{"formula": "monoclinic In2O7P2", "sg": "P21/c", "case": "holes", "xc": "HSE06 + spin-orbit coupling", "remark": "The holes are so heavy that they may hop rather than move in bands, which the calculation assumes", "300 K Seebeck coefficient when doped to 1e+18 carriers per cubic centimeter [uV/K]": 698, "300 K Seebeck coefficient when doped to 1e+19 carriers per cubic centimeter [uV/K]": 499, "300 K Seebeck coefficient when doped to 1e+20 carriers per cubic centimeter [uV/K]": 303, "300 K Seebeck coefficient when doped to 1e+21 carriers per cubic centimeter [uV/K]": 121}
{"formula": "tetragonal Ga2MgSc2", "sg": "P4/mbm", "xc": "r²SCAN", "C_abs/V of a small sphere in water (400–700 nm) [μm²/μm³]": 22, "C_abs/V of a small sphere in water (700–1350 nm) [μm²/μm³]": 7.0}
{"formula": "tetragonal Nb3Ta2Zr", "sg": "P4/mmm", "case": "(110) surface, 9.3 Å film", "xc": "r²SCAN+SOC", "remark": "doubtful: it includes the strain energy of another functional's geometry", "γ_surf [J m-2]": 2.12}
{"formula": "orthorhombic HfMn2O8W", "sg": "Cmmm", "xc": "HSE06", "calculated energy band gap [eV]": 2.68}
{"formula": "Y4SnSe2", "sg": "Cmcm", "xc": "r²SCAN+rVV10", "magnetization [T]": 0.018, "spin polarization at the Fermi level [%]": -10}
{"formula": "orthorhombic GaMnSe3", "sg": "Cmc21", "xc": "r²SCAN+rVV10", "product of resistivity and electron mean free path along the least favourable axis [×10⁻¹⁶ Ω m²]": 98.8, "spin polarization of the current [%]": 100}
{"formula": "X2-O5SiY2", "case": "Mg dopant on an Y site, site 8f at 0.14 0.12 0.84, in the growth that favours it most", "xc": "r²SCAN with HSE06 band edges", "remark": "further charges may be stable", "formation energy (charge +3, Fermi level at VBM) [eV]": 0.23, "formation energy (charge +2, Fermi level at VBM) [eV]": -0.22, "formation energy (charge +1, Fermi level at VBM) [eV]": 0.82, "formation energy (charge 0, Fermi level at VBM) [eV]": 1.70, "formation energy (charge -1, Fermi level at VBM) [eV]": 3.37}
{"formula": "trigonal AgS4Ta2", "sg": "P-3m1", "xc": "r²SCAN+rVV10", "Fermi-level density of states g(EF) in the presence of SOC [per eV per atom]": 0.32}
{"formula": "tetragonal Cd3Cl10In4", "sg": "I4/mmm", "xc": "r²SCAN+rVV10", "average Bader volume per Cd atom [Å3]": 14.9, "average Bader volume per In atom [Å3]": 32.4, "average Bader volume per Cl atom [Å3]": 29.8}
{"formula": "LaNi4B", "sg": "P6/mmm", "xc": "r²SCAN", "reflectance at a wavelength of 450 nm [%]": 53, "reflectance at a wavelength of 550 nm [%]": 59, "reflectance at a wavelength of 633 nm [%]": 60, "reflectance at a wavelength of 650 nm [%]": 59}
{"formula": "monoclinic BaCaO3Pd", "sg": "C2/c", "xc": "revTPSS", "remark": "doubtful: it includes the strain energy of another functional's geometry", "E_mix (ref. Ba2PdO3 and Ca2PdO3, both Immm) [meV per atom]": 72.47}
{"formula": "Sr2ZnCd3Ge2Si2", "sg": "C2", "xc": "SG4", "near-Fermi-level density of states (DOS, window half-width ≈ 0.2 eV) [states/eV per atom]": 0.297}